With HSE06, we obtain for Ga₆Sr₅O₁₄ (P2₁/c, No. 14) a computed least direct gap of 4.76 eV.
With r2SCAN+U, we obtain for NiGa2TeO6 (C2/c) a Curie Weiss temperature of 0.17 K.
Calculations on HfNi₂O₄ (P4̄m2, No. 115) with r2SCAN+U yield a computed band gap of 2.57 eV.
Calculations on a (010) slab of SnPbS₂ (C2/m, No. 12) (film thickness 8.2 Å) with HISS yield a computed band gap of 2.10 eV. Measurements on bulk SnPbS2 (Pnma) find an optical gap of 1.05 eV.
With r2SCAN, we obtain for Ru-99 Moessbauer spectrometry of Ru₄BaB₄ (P4₂/n, No. 86) an isomer shift against Ru metal (Ru) of -0.16 mm/s, a quadrupole coupling (Ru) of 0.62 mm/s, a field gradient Vzz (Ru) of 7.94 ×10²¹ V/m² and a field gradient's asymmetry (Ru) of 0.80.
Calculations on interstitial H in Mg₂SrP₂ (P3̄m1, No. 164) with the study of a defect (r2SCAN, against HSE06's band edges) yield a defect's formation energy in mid-gap, under the growth that favours it of 1.53 eV.
Calculations on SnRu₂Sc (P4/mmm, No. 123) with r2SCAN yield a states at the Fermi level of 0.43 per eV per atom.
Calculations on the C–S complex (C_{Si}–S_{Si}) in silicon with r2SCAN yield a binding energy (positive if they attract) (C_Si(0) + S_Si(+1) → C_Si–S_Si(+1)) of 0.67 eV and a binding energy (positive if they attract) (C_Si(0) + S_Si(0) → C_Si–S_Si(0)) of 1.05 eV.
With r2SCAN, we obtain for Na₃B₇O₁₂ (P1̄, No. 2) a hydrostatic bulk modulus of 30.4 GPa.
Calculations on TiZnGd₂O₆ (P2₁/c, No. 14) with HSE06 (remark: without scattering by spins) yield a lattice thermal conductivity along a at 300 K by the Boltzmann equation in HSE06 of 3.46 W/(m K), a lattice thermal conductivity along b at 300 K by the Boltzmann equation in HSE06 of 3.08 W/(m K), a lattice thermal conductivity along c at 300 K by the Boltzmann equation in HSE06 of 3.36 W/(m K), a mean lattice thermal conductivity with one isotope of each element at 300 K by the Boltzmann equation in HSE06 of 3.37 W/(m K) and a lattice thermal conductivity in its best direction at 300 K by the Boltzmann equation in HSE06 of 3.62 W/(m K).
With r2SCAN, we obtain for SrTe₂F₁₀ (C2/c, No. 15) a r2SCAN gap without the coupling of 5.63 eV.
With r2SCAN, we obtain for interstitial C in Cr₅N₆ (P6₃/mcm, No. 193) a binding energy of one added C atom of -2.69 eV, a volume that one added C atom takes up of 12.2 Å³ and a change of the cell's net moment with one C atom added of 2 μB.
With r2SCAN+rVV10 with HSE06 band edges, we obtain for a Rh₂S₃(100) [Pbcn]/Ga₂O₃(100) [C2/m] stack a valence offset (film less substrate) of 3.01 eV and a conduction offset (film less substrate) of -0.0133 eV.
With r2SCAN+rVV10, we obtain for Cs₂SiO₂S (C2/m, No. 12) a volume of 25.8 Å³/atom.
With r2SCAN, we obtain for a (100) slab of ordered NiGe₀.₇₅Si₀.₂₅ (Pm, No. 6) (top layer half a plane of Ge, then Ni and, on the other side, top layer half a plane of Ge, then Ge and 2 Ni) a mean surface energy of 1.82 J/m² and a mean tensile surface stress averaged over directions of 2.6 N/m.
With r2SCAN, we obtain for Ba2Au3Sn4Sb (P-4m2) an electrons per atom (filled shells, Sn 5p) of 3.0, a band centre from the Fermi level (filled shells, Sn 5p) of -2.98 eV, an electrons per atom (filled shells, Sb 5s) of 1.7, a band centre from the Fermi level (filled shells, Sb 5s) of -9.72 eV, an electrons per atom (filled shells, Sb 5p) of 3.5 and a band centre from the Fermi level (filled shells, Sb 5p) of -3.72 eV.
With r2SCAN, we obtain for Co₄HfSc₃ (Pmmm, No. 47) an elastic constant (C11) of 226 GPa, an elastic constant (C12) of 62.3 GPa, an elastic constant (C13) of 62.6 GPa, an elastic constant (C22) of 209 GPa, an elastic constant (C23) of 72.6 GPa and an elastic constant (C33) of 207 GPa.
Calculations on electrons in Bi10O12(SeO4)3 (C2) with r2SCAN+SOC yield a highest power factor over relaxation time (300 K) of 5.2 ×10¹⁰ W/(m K² s), a highest power factor over relaxation time (600 K) of 9.4 ×10¹⁰ W/(m K² s) and a highest power factor over relaxation time (900 K) of 12 ×10¹⁰ W/(m K² s).
With PBEsol, we obtain for a (110) slab of AgYBaSe₃ (Cmcm, No. 63) (film thickness 8.1 Å) a surface energy of 0.62 J/m2.
With r2SCAN, we obtain for Mg₂Sc₃ (P4/mmm, No. 123) a wavelength (dip in reflectance) of 700 nm and a reflectance (dip in reflectance) of 51 %.
With r2SCAN, we obtain for RuMn₄Ti₅ (P4/mmm, No. 123) a field gradient Vzz (Ru) of 0.59 ×10²¹ V/m², a field gradient's asymmetry (Ru) of 0.00, a quadrupole coupling size (Ru) of 6.53 MHz and a highest NQR line (Ru) of 1.96 MHz.
Calculations on Sr3Zn4Ga4 (Immm) with r2SCAN yield an interband ε2 (3 eV) of 10 and an interband ε2 (5 eV) of 5.1.
With r2SCAN, we obtain for ordered Cs₀.₅Rb₀.₅ZnSb (P3̄m1, No. 164) a r2SCAN gap without the coupling of 0.93 eV.
With r2SCAN+rVV10, we obtain for C₁₉H₂₀O (Cmc2₁, No. 36) an energy above hull of 128 meV/atom, a cohesive energy of 5.00 eV/atom and a density of 1.23 g/cm³.
Calculations on PdFe₃Sb₄ (P6₃/mmc, No. 194) (double counting: fixed, bands: r2scan, kelvin: 600) with r2SCAN+DMFT at 600 K with a fixed double counting yield a magnetic ions' share of the states at the poorer edge of the gap by DMFT, taken as 0 if there is no gap or a wide band sets it of 0.00 %.
With SevenNet-l3i5 (machine-learned potential), we obtain for In₂TlK₃I₆ (Cm, No. 8) a shear modulus (Hill average) of 4.10 GPa, a Young's modulus (Hill average) of 11.09 GPa, a highest zone-centre vibration of the computed cell of 109.4 cm⁻¹, an energy of mixing from KTlI2 and KInI2 in the R3m structure of -0.698 meV/atom, a Poisson's ratio (Hill average) of 0.353 and a longitudinal speed of sound in a polycrystal of 2.131 km/s.
Calculations on GaZnPt₆ (P4/mmm, No. 123) with r2SCAN yield a volume of 14.8 Å³/atom.
With r2SCAN, we obtain for ZrMgSe₃ (Imma, No. 74) an energy of formation of -1.50 eV/atom.
With r2SCAN+rVV10 and r2SCAN, we obtain for CaLaPTe (R3m) a strongest Raman line of 239 cm-1, a strongest Raman line percent of area of 42, a strongest Raman line efficiency of 960 ×10⁻⁹ per cm per sr, a total Raman efficiency of 2300 ×10⁻⁹ per cm per sr and a mean electronic permittivity of 8.33.
With HSE06+SOC, we obtain for the junction between In₀.₁₈₇₅Ga₀.₈₁₂₅As and In₀.₈₇₅Ga₀.₁₂₅P, coherently strained to (001)-oriented InP an electron barrier from the first layer into the second of 0.226 eV, a hole barrier from the first layer into the second of 0.493 eV, a computed first layer's gap of 0.626 eV and a computed second layer's gap of 1.345 eV.
With r2SCAN+rVV10, we obtain for Fm-3m TiN(100) on R-3m Cs2O(0001) (remark: this method failed a lab check: work of separation) a work of separation of 0.374 J/m².
With r2SCAN+rVV10, we obtain for SnS2 (R-3m) a net moment of 0.00 μB/atom.